First-principles data

Within r²SCAN, Nb3MnB7 (space group Cmcm) is found to have a formation energy of -0.68 eV per atom.
Within r²SCAN, Sc5Ni2Pd (space group I4/mcm) is found to have a states at the Fermi level of 0.87 per eV per atom.
Within r2SCAN+rVV10, Li2ThSnSe4 (space group P2/m) is found to have a hole mass (at 3° from the normal to the ab plane) of 0.36 m_e, a hole mass (along b) of 0.58 m_e and a hole mass (at 3° from a) of 1.4 m_e.
Within r2SCAN+rVV10, monoclinic TlGaSe2 is found to have a formation energy of -0.67 eV per atom.
Ti2ZnIn (space group P4/mmm) was studied in r²SCAN, where its states at the Fermi level equals 0.26 per eV per atom.
orthorhombic Au1 Ba1 Ge2 Si1 Sr1 (space group Fmmm, no. 69) was studied in r²SCAN, where its absorption of a small sphere in water (400 to 700 nm) equals 12 μm²/μm³ and its absorption of a small sphere in water (700 to 1350 nm) equals 6.2 μm²/μm³.
trigonal Ge5 Si5 Sn6 (space group P3m1, no. 156) ((0001) biaxial strain, ε = +1%) was studied in r²SCAN, where its volume equals 26.7 Å³ per atom.
Within r²SCAN, Ti6SiAs2 (space group P-62m) is found to have a bulk modulus of 147 GPa.
polarite (PdBi) was studied in r²SCAN, where its states at the Fermi level equals 0.41 per eV per atom.
Within r2SCAN + SOC, conduction-band electrons in monoclinic Ag1 Ga1 S1 Se1 (space group Cc, no. 9) is found to have a Seebeck coefficient at 900 K (doping 1e+18 per cm³) of -396 μV/K, a Seebeck coefficient at 900 K (doping 1e+19 per cm³) of -209 μV/K and a Seebeck coefficient at 900 K (doping 1e+20 per cm³) of -75 μV/K.
Electrons in InAlN2 (space group I-42d) was studied in r2SCAN + SOC, where its Seebeck coefficient at 300 K (doping 1e+18 per cm³) equals -291 μV/K, its Seebeck coefficient at 300 K (doping 1e+19 per cm³) equals -120 μV/K and its Seebeck coefficient at 300 K (doping 1e+20 per cm³) equals -32 μV/K.
Within r²SCAN, monoclinic Ca1 F5 Sb1 (space group P2_1/c, no. 14) is found to have a theoretical least direct gap of 4.94 eV and a theoretical band gap with spin-orbit coupling of 4.86 eV.